First-principles data

Sr5Si3/Si(001) metal-semiconductor junction, with interfacial Se; r²SCAN; interface energy E_int: -0.48 J/m²